{"compound": "Mg₂Ag₃Ga₈", "space_group": "C2/m, #12", "method": "r²SCAN", "intensity reflection coefficient at 450 nm [%]": 74, "intensity reflection coefficient at 550 nm [%]": 74, "intensity reflection coefficient at 633 nm [%]": 73, "intensity reflection coefficient at 650 nm [%]": 73}
{"compound": "Ca2AgZn6", "space_group": "Fm-3m", "method": "r²SCAN", "intensity reflection coefficient at 450 nm [%]": 74, "intensity reflection coefficient at 550 nm [%]": 81, "intensity reflection coefficient at 633 nm [%]": 83, "intensity reflection coefficient at 650 nm [%]": 83}
{"compound": "NbMnRuZn", "space_group": "F4̄3m, #216", "method": "r²SCAN", "intensity reflection coefficient at 450 nm [%]": 56, "intensity reflection coefficient at 550 nm [%]": 57, "intensity reflection coefficient at 633 nm [%]": 59, "intensity reflection coefficient at 650 nm [%]": 59}
{"compound": "Mg₅Pd₂In₅", "space_group": "C2/m, #12", "method": "r²SCAN", "intensity reflection coefficient at 450 nm [%]": 73, "intensity reflection coefficient at 550 nm [%]": 76, "intensity reflection coefficient at 633 nm [%]": 77, "intensity reflection coefficient at 650 nm [%]": 77}
{"compound": "SrPd₄Ga₈", "space_group": "I4/mmm, #139", "method": "r²SCAN", "intensity reflection coefficient at 450 nm [%]": 62, "intensity reflection coefficient at 550 nm [%]": 63, "intensity reflection coefficient at 633 nm [%]": 62, "intensity reflection coefficient at 650 nm [%]": 61}
{"compound": "MnPtAl", "space_group": "P6₃/mmc, #194", "method": "r²SCAN", "intensity reflection coefficient at 450 nm [%]": 49, "intensity reflection coefficient at 550 nm [%]": 55, "intensity reflection coefficient at 633 nm [%]": 56, "intensity reflection coefficient at 650 nm [%]": 57}
{"compound": "Y₂Cu₄Ga₃Sn", "space_group": "P4̄m2, #115", "method": "r²SCAN", "intensity reflection coefficient at 450 nm [%]": 46, "intensity reflection coefficient at 550 nm [%]": 52, "intensity reflection coefficient at 633 nm [%]": 56, "intensity reflection coefficient at 650 nm [%]": 59}
{"compound": "Ga₃Ge", "space_group": "Pm3̄m, #221", "method": "r²SCAN", "intensity reflection coefficient at 450 nm [%]": 90, "intensity reflection coefficient at 550 nm [%]": 92, "intensity reflection coefficient at 633 nm [%]": 92, "intensity reflection coefficient at 650 nm [%]": 92}
{"compound": "Ir₂MoSi", "space_group": "P4/mmm, #123", "method": "r²SCAN", "intensity reflection coefficient at 450 nm [%]": 58, "intensity reflection coefficient at 550 nm [%]": 53, "intensity reflection coefficient at 633 nm [%]": 51, "intensity reflection coefficient at 650 nm [%]": 51}
{"compound": "Sc₄ON₃", "space_group": "Pm3̄m, #221", "method": "r²SCAN", "intensity reflection coefficient at 450 nm [%]": 19, "intensity reflection coefficient at 550 nm [%]": 8, "intensity reflection coefficient at 633 nm [%]": 2, "intensity reflection coefficient at 650 nm [%]": 3}
{"compound": "Ca₃Au", "space_group": "Pnma, #62", "method": "r²SCAN", "intensity reflection coefficient at 450 nm [%]": 61, "intensity reflection coefficient at 550 nm [%]": 67, "intensity reflection coefficient at 633 nm [%]": 69, "intensity reflection coefficient at 650 nm [%]": 70}
{"compound": "InGa₅Sn", "space_group": "P4/mmm, #123", "method": "r²SCAN", "intensity reflection coefficient at 450 nm [%]": 88, "intensity reflection coefficient at 550 nm [%]": 89, "intensity reflection coefficient at 633 nm [%]": 88, "intensity reflection coefficient at 650 nm [%]": 87}